Simulation summary

According to r²SCAN, perovskite-type DyRh3B has a unit cell volume of 72.50 Å³, a number of atoms in the cell of 5 and a volume per atom of 14.50 Å³.

According to rev-vdW-DF2, CdSnAs2 (P-4m2) has a unit cell volume of 115.7 Å³ and a number of atoms in the cell of 4.

At the r²SCAN level, SrYF5 (P4/mmm, #123) shows a unit cell volume (Z = 1) of 90.84 Å³ and a volume per atom of 12.98 Å³.

According to rVV10, beta-Ti3Au has a unit cell volume (8 atoms) of 135.0 Å³.

At the HSE level, K2LiRhF6 (Fm-3m) shows a unit cell volume of 529.3 Å³ and a number of formula units Z of 4.

At the GGA-PBEsol level, Pb2GeSiP4 (I-4, #82) shows a unit cell volume of 357.2 Å³ and a number of formula units Z of 2.

At the PET-OMAD-S (machine-learned potential) level, TiPdSi (Pnma) shows a unit cell volume (Z = 4) of 173.5 Å³.

At the r²SCAN level, Nb5W2 (R-3m, #166) shows a unit cell volume (hexagonal axes, Z = 3) of 363.6 Å³.

According to r²SCAN+rVV10, Mg3Si4O10F2 (Cc, #9) has a unit cell volume of 882.4 Å³ and a number of formula units Z of 4.

At the r²SCAN+rVV10 level, C10H10Cl2N2Si (P-1, #2) shows a unit cell volume of 535.5 Å³ and a number of formula units Z of 2.

According to r²SCAN, Zn3SiO5 (R3m, #160) has a unit cell volume (hexagonal axes, 27 atoms) of 339.9 Å³.

According to r²SCAN, MnFeCoNi5 (Pmmm, #47) has a unit cell volume of 88.00 Å³ and a number of atoms in the cell of 8.

At the PET-MAD-S 1.6 (machine-learned potential) level, CdHgSe2 (P4/mmm, #123) shows a unit cell volume (12 atoms) of 282.6 Å³.

At the GGA-PBE level, TaGa3 (I4/mmm, #139) shows a unit cell volume of 129.2 Å³ and a number of atoms in the cell of 8.

According to HSE03, InAg (P63/mmc, #194) has a unit cell volume of 93.41 Å³, a number of atoms in the cell of 4 and a volume per atom of 23.35 Å³.

At the GGA-PBE level, sodium cobalt oxide (NaCoO2) (Pmmn, #59) shows a unit cell volume of 85.46 Å³ and a number of atoms in the cell of 8.